ordered In0.5Al0.5N (space group P3m1) / DFT-LDA / cell volume: 50.23 Å³ / number of atoms in the cell: 4 / volume per atom: 12.56 Å³